Computed values

cadmium manganese sulfide (Cd2MnS3) (space group P6_3mc), (11-20) biaxial strain, ε = +3% by DFT (r2SCAN) (remark: not the ground state) -> magnetic moment 0.83 μB per atom